Simulation summary

r2SCAN+U+rVV10 gives TlMnVBr₆ in C2, monoclinic an other spins edge below the valence band top of 0.36 eV and an other spins edge above the conduction band bottom of 1.33 eV. r²SCAN gives ScMg₂Ag₂ in Cmmm, orthorhombic a colour CIELAB (L*) of 81, a colour CIELAB (a*) of 0.00, a colour CIELAB (b*) of -2 and a colour CIELAB (C*) of 2. r²SCAN predicts that AgZrTeO6 in C2/c has a shear modulus of 35.5 GPa, a Young's modulus of 92.2 GPa, a Poisson ratio of 0.30, a density of 5.80 g/cm³, a hydrostatic bulk modulus of 59.6 GPa and a universal anisotropy index of 1.9. HSE06 gives Rb3ScTa2O8 in P-3m1 a calculated band gap of 5.89 eV. r2SCAN+rVV10 predicts that ZnP₂(001)/RbHoO₂(0001) has a work of separation of 0.23 J/m², a shortest distance across of 3.40 Å and an interface dipole of 2.06 eV. GGA-PBEsol predicts that MgIrZn₂ in I4/mmm, tetragonal (remark: without LO-TO splitting) has a highest zone-center phonon of 305 cm-1. r²SCAN gives Ti₂V in P2₁/m, monoclinic a formation energy of 0.05 eV/atom. HSE06 predicts that Cr₄N in Cmmm, orthorhombic (at 2.5 GPa) has a density of states within about 0.2 eV of the Fermi level of 0.757 states/eV per atom.